r2SCAN+rVV10 predicts that C14H26Cl8Cu2N4O2 (P-1) has an average N Bader charge of -1.23 e, an average H Bader charge of 0.29 e, an average Cu Bader charge of 1.07 e, an average C Bader charge of 0.22 e, an average O Bader charge of -1.21 e and an average Cl Bader charge of -0.68 e. r2SCAN+rVV10 predicts that Ir (001) on top of olivine-structured BeAl2O4 (100) (remark: this method failed a lab check: a work of adhesion's change between two substrates) has an interfacial work of separation of 1.99 J/m^2, a Wad (capped at 2γ_metal) of 1.99 J/m^2 and a Young's contact angle of 116 degrees. r2SCAN+rVV10 gives a tetragonal Nb4O5 (201)/cubic CoSi2 (111) stack an interfacial work of separation of 1.79 J/m^2, a d_min (film–substrate) of 1.75 Å and a contact potential of -1.33 eV. r2SCAN+rVV10 gives an orthorhombic LaOS (201)/cubic PbSe (100) stack an interfacial work of separation of 0.66 J/m^2, a d_min (film–substrate) of 2.28 Å and an interface dipole potential of -0.40 eV. r2SCAN gives Sr2YRuO6 (P21/c) a B/G of 2.08, a longitudinal sound velocity vL of 6.63 km/s, a transverse sound velocity of 3.59 km/s, an average sound velocity of 4.00 km/s, a Debye temperature TD of 498 K and a minimum lattice contribution to the thermal conductivity of 1.3 W m⁻¹ K⁻¹. HSE06 gives CaFe3O12Si4 (C2) an electronic dielectric constant of 3.09, a refractive index (RI) of 1.76, a birefringence of 0.036, a reflectance in the transparent region below the gap of 0.075 and an electronic polarizability of 21.9 Å³ per formula unit. HSE06+D3(BJ) predicts that C10H22MgN4O16P4 (P-1) has a calculated band gap of 5.7 eV. r2SCAN+rVV10 shifted to the HSE06 gap gives MoSe6Te2W3 (P3m1) a calculated absorption onset energy minus bandgap of 0.57 eV, an absorption threshold for vertical transitions at α = 10 μm⁻¹ of 1.81 eV, an absorption coefficient at 589 nm from direct transitions of 14 per μm and an ideal solar cell efficiency η (thickness L = 0.5 μm, direct absorption) of 17.5 %. rSCAN gives Ge5Sn3 (Cm) a calculated band gap of 0.0 eV. r2SCAN predicts that stannite CZTSe (temp. 300 K) has a lattice thermal conductivity κL of 7.3 W m⁻¹ K⁻¹, an isotopically pure lattice thermal conductivity of 7.3 W m⁻¹ K⁻¹, a lattice contribution to the thermal conductivity with 100 nm grains of 3.1 W m⁻¹ K⁻¹, a thermal diffusivity of the lattice of 4.3 mm²/s, an isochoric heat capacity per unit volume of 1.71 MJ/(m³ K) and an anharmonic phonon linewidth as a percentage of phonon frequency (weighted by heat capacity) of 2.8. When it is measured, the thermal conductivity is 3.2 W/(m K) (stannite, 298 K). r2SCAN predicts that Au4FrRb3 (R-3m) has an E_hull of 28 meV per atom, a calculated density of 7.28 g/cm³ and a formation energy with SOC of -0.239 eV/atom. r2SCAN+D3(BJ) predicts that As substituting for N (site 2 of 2) in orthorhombic BeSiN2 (Pna21) (1 in 32) (remark: doubtful: it includes the strain energy of another functional's geometry) has a ΔE_sub of 6.9 eV. HSE06 predicts that Np2Se6Tl3Y (C2/m) has a calculated minimum vertical gap between the valence and conduction bands of 2.25 eV. PBEsol+DMFT gives Fe2MnSi (Fm-3m) (uniaxial strain ∥ [001]: +0.75%) a largest persistent d-electron local moment in the paramagnet of 2.661 μB and a largest instantaneous d-shell magnetic moment of 3.007 μB. r2SCAN+U predicts that MnO6Sc2Sn (R3) has a manganese phonon band centre of 185 cm-1, a scandium phonon band centre of 282 cm-1, a tin phonon band centre of 206 cm-1 and an oxygen phonon band centre of 426 cm-1. PBEsol+U gives MgNb3O8 (Cm) a single-crystal elastic constant C46 of 4.0 GPa. r2SCAN+rVV10 shifted to the HSE06 gap predicts that KS3 (P21/c) has an absorption threshold for vertical transitions at α = 1 μm⁻¹ of 2.77 eV, a calculated absorption onset energy minus bandgap of 0.21 eV, an absorption threshold for vertical transitions at α = 10 μm⁻¹ of 2.88 eV, an absorption coefficient at 589 nm from direct transitions of 0.00 per μm and an ideal solar cell efficiency η (thickness L = 0.5 μm, direct absorption) of 7.0 %. r2SCAN+rVV10 shifted to the HSE06 gap predicts that LiMgScBr6 (P-31c) has an ordinary index no at 589 nm (E ⊥ c) of 1.98 and a c-axis refractive index at 589 nm of 1.96. anisotropic Eliashberg theory in r2SCAN predicts that BCTi2 (Cmcm) has a Tc (anisotropic Eliashberg, r2SCAN, any SOC correction included) of 0.3 K. r2SCAN gives MnZn13 (C2/m) a DOS(EF) of 0.21 per eV per atom. r2SCAN+rVV10 gives amorphous Si29Se71 (remark: a learned potential made the glass) a harmonic specific heat at 500 K of 0.372 J/(g K) and a harmonic specific heat at 600 K of 0.377 J/(g K). r2SCAN gives ZrRuZn4 (F-43m) a linear pressure coefficient of Eg of -1.0 meV/GPa, a calculated derivative of the band gap with respect to ln V of 0.16 eV, a calculated dE_g^dir/d ln V of -0.49 eV and an inverse volume compressibility of 155 GPa. HSE06 gives Al5As6In2Sb (R3m) (uniaxial strain ∥ [1-100]: +0.75%) a calculated min. direct gap of 0.343 eV. r2SCAN gives Ca5Pt3 (I4/mcm) a volume of 24 Å³/atom. r2SCAN predicts that RuSiTi(011) surface (Ima2) (Si-terminated, with Ti2Ru2 beneath and, on the other side, terminated by 2 Ru, with 2 Si and 2 Ti beneath) has an averaged surface energy E_surf of 2.72 J/m^2 and an azimuthally averaged mean surface stress (tensile > 0) of 2.7 N/m. r2SCAN predicts that BaCu2Sb2 (P4/nmm) has an unscreened plasma energy of the conduction electrons of 4.53 eV, a smallest principal Drude plasma energy ħω_p of 2.37 eV, a lowest plasmon energy of 12.37 eV, a fraction of incident sunlight absorbed by an opaque specimen of 50 %, a luminous transmittance T_lum for a 10 nm thin film of 34 % and a hyperbolic window width of 0.24 eV. r2SCAN predicts that AuLaZn (Pnma) has a density of states within about 0.4 eV of the Fermi energy of 0.665 states/eV per atom. r2SCAN gives CoFe4Ti5 (P4/mmm) a Co-site Vzz of -0.18 ×10²¹ V/m², an asymmetry parameter of the electric field gradient at Co of 0.00, an abs(CQ) for Co of 1.84 MHz and a highest-frequency Co NQR line of 0.394 MHz. PBEsol predicts that Cd4S2SeTe (I-4m2) (at 1.5 GPa) has a density of states within about 0.2 eV of the Fermi energy of 0.253 states/eV per atom. r2SCAN gives Pd2PuSi2(101) surface (I4/mmm) (terminated by half a plane of Pu, with Pd beneath) a work function Φ of 2.8 eV. HISS gives AuCuRb2Se2 (C2/m) (uniaxial strain ∥ [001]: +1%) a calculated band gap of 2.7 eV. r2SCAN+rVV10 predicts that H4N2O3 (P-421m) has a N 2p orbital occupancy per atom of 3.0, a band center ε_2p − E_VBM of occupied N states of -7.37 eV, a H 1s orbital occupancy per atom of 0.5, a band center ε_1s − E_VBM of occupied H states of -7.51 eV, an O 2p orbital occupancy per atom of 4.5 and a band center ε_2p − E_VBM of occupied O states of -3.09 eV.